First-principles data

Formula & Space group & Theory & Result \\
\hline
NbTi₄CN₄ & #194 & r²SCAN & volume of the unit cell (Z = 2) 197.0 Å³ \\
Sr₂F₃Cl & #160 & PBEsol+D3(BJ) & volume of the unit cell (hexagonal axes, 18 atoms) 346.0 Å³; volume per atom 19.22 Å³ \\
AgAuSn2Sb2 & P-4m2 & AM05 & volume of the unit cell (Z = 1) 152.6 Å³ \\
Cu₃Mg & #221 & r²SCAN & volume of the unit cell 51.68 Å³; number of atoms in the cell 4 \\
AlCoO₃ & #148 & SOGGA & volume of the unit cell (hexagonal axes) 253.5 Å³; number of atoms in the cell 30 \\
B2 ZnAu & - & PET-OMat-S (machine-learned potential) & volume of the unit cell (2 atoms) 32.33 Å³ \\
ZnRh₅Mo₄ & #123 & PBEsol & volume of the unit cell (10 atoms) 140.6 Å³ \\
BaPb2MgO & P4/mmm & WC & volume of the unit cell 134.0 Å³; number of atoms in the cell 5; volume per atom 26.80 Å³ \\
ZnHfO3 & R3c & r²SCAN & volume of the unit cell (hexagonal axes, 30 atoms) 344.0 Å³ \\
BiIn₂Au₃ & #63 & r²SCAN & volume of the unit cell 564.5 Å³; number of atoms in the cell 24 \\
InScO₃ & #161 & PBEsol & volume of the unit cell (hexagonal axes) 365.9 Å³; number of formula units Z 6 \\
Mo2SiSe4S2 & P-3m1 & HSE06+D3 & volume of the unit cell 163.9 Å³; number of formula units Z 1 \\